Zr5Cd in P4/mmm, no. 123 was studied in DFT-PBEsol (remark: doubtful), where its ħω_p,c equals 3.311 eV.